DFT results

When the (110) surface of RuRh2Pd in P4/mmm (7.6 Å film) is calculated with mTASK, the work function is 4.35 eV.
When the (100) surface plane of CaGa<sub>3</sub>Al in I4mm (6.5-Å-thick slab) is calculated with PBEsol, the work function is 4.08 eV.